Q: What does PBEsol give for orthorhombic Sc3AlO [Cmmm]?
A: The cell volume is 331.1 Å³ and the number of formula units Z is 4.

Task: estimate the PBEsol result for MnSe [P63/mmc].
Answer: volume of the conventional unit cell 70.67 Å³, number of atoms in the cell 4 and volume per atom 17.67 Å³

Task: estimate the SevenNet-0+D3(BJ) (machine-learned potential) result for TaO2I [Cmcm].
Answer: conventional cell volume 305.1 Å³, number of atoms in the cell 16 and volume per atom 19.07 Å³

Q: What does LDA give for tetragonal TiCo2Al [P4/mmm]?
A: The unit cell volume (Z = 1) is 46.41 Å³.